Calculated properties

LiGaSiF6 [P312]
functional: r2SCAN
Bader volume averaged over Li sites: 2.9 Å^3
Bader volume averaged over Ga sites: 24.2 Å^3
Bader volume averaged over Si sites: 2.3 Å^3
Bader volume averaged over F sites: 14.7 Å^3

monoclinic BaSrGeO4 [P21/m, monoclinic]
functional: r2SCAN
Bader volume averaged over Ba sites: 25.2 Å^3
Bader volume averaged over Sr sites: 16.9 Å^3
Bader volume averaged over Ge sites: 7.8 Å^3
Bader volume averaged over O sites: 17.2 Å^3

La3Rh4Si2 [C2/m]
functional: r2SCAN
Bader volume averaged over La sites: 21.9 Å^3
Bader volume averaged over Rh sites: 23.4 Å^3
Bader volume averaged over Si sites: 15.6 Å^3

monoclinic Sc2ZrTiN4 [P2/m, monoclinic]
functional: r2SCAN
Bader volume averaged over Sc sites: 8.7 Å^3
Bader volume averaged over Zr sites: 10.7 Å^3
Bader volume averaged over Ti sites: 8.3 Å^3
Bader volume averaged over N sites: 13.0 Å^3

C14H11NO3S [P-1]
functional: r²SCAN+rVV10
Bader volume averaged over C sites: 9.6 Å^3
Bader volume averaged over H sites: 5.7 Å^3
Bader volume averaged over O sites: 17.1 Å^3
Bader volume averaged over N sites: 14.3 Å^3
Bader volume averaged over S sites: 26.9 Å^3

cubic YScAuIn [F-43m, cubic]
functional: r2SCAN
Bader volume averaged over Y sites: 16.0 Å^3
Bader volume averaged over Sc sites: 12.9 Å^3
Bader volume averaged over Au sites: 31.9 Å^3
Bader volume averaged over In sites: 31.2 Å^3

orthorhombic SrLu2S4 [Pnma, orthorhombic]
functional: r2SCAN
Bader volume averaged over Sr sites: 18.6 Å^3
Bader volume averaged over Lu sites: 13.8 Å^3
Bader volume averaged over S sites: 29.5 Å^3

BaIn3Bi2 [C2/m]
functional: r²SCAN+rVV10
Bader volume averaged over Ba sites: 30.1 Å^3
Bader volume averaged over In sites: 27.5 Å^3
Bader volume averaged over Bi sites: 40.5 Å^3

monoclinic Yb(CH3ON)2(HCO2)3 [C2, monoclinic]
functional: r2SCAN
Bader volume averaged over N sites: 16.8 Å^3
Bader volume averaged over H sites: 4.6 Å^3
Bader volume averaged over Yb sites: 12.0 Å^3
Bader volume averaged over C sites: 6.3 Å^3
Bader volume averaged over O sites: 15.4 Å^3

tetragonal HfIn [P4/mmm, tetragonal]
functional: r2SCAN
Bader volume averaged over Hf sites: 18.5 Å^3
Bader volume averaged over In sites: 24.2 Å^3

trigonal AgGa(SeO4)2 [P-3, trigonal]
functional: r2SCAN
Bader volume averaged over Ag sites: 19.6 Å^3
Bader volume averaged over Ga sites: 6.7 Å^3
Bader volume averaged over Se sites: 8.0 Å^3
Bader volume averaged over O sites: 13.9 Å^3

tetragonal Rb2KV2F7 [I4/mmm, tetragonal]
functional: r²SCAN+U
Bader volume averaged over Rb sites: 24.8 Å^3
Bader volume averaged over K sites: 18.3 Å^3
Bader volume averaged over V sites: 10.0 Å^3
Bader volume averaged over F sites: 14.6 Å^3

NaCl-type NdS
functional: r2SCAN
Bader volume averaged over Nd sites: 20.3 Å^3
Bader volume averaged over S sites: 27.4 Å^3

tetragonal NiPtHfO6 [P42nm, tetragonal]
functional: r²SCAN+U
Bader volume averaged over Ni sites: 8.5 Å^3
Bader volume averaged over Pt sites: 11.3 Å^3
Bader volume averaged over Hf sites: 9.9 Å^3
Bader volume averaged over O sites: 11.9 Å^3

monoclinic C13H18BF4NO2 [P21, monoclinic]
functional: r²SCAN+rVV10
Bader volume averaged over C sites: 9.3 Å^3
Bader volume averaged over H sites: 5.9 Å^3
Bader volume averaged over B sites: 1.0 Å^3
Bader volume averaged over O sites: 15.6 Å^3
Bader volume averaged over N sites: 11.7 Å^3
Bader volume averaged over F sites: 15.6 Å^3

monoclinic C6H10ClNO [C2/c, monoclinic]
functional: r²SCAN+rVV10
Bader volume averaged over C sites: 7.5 Å^3
Bader volume averaged over H sites: 6.2 Å^3
Bader volume averaged over O sites: 17.8 Å^3
Bader volume averaged over N sites: 13.1 Å^3
Bader volume averaged over Cl sites: 29.1 Å^3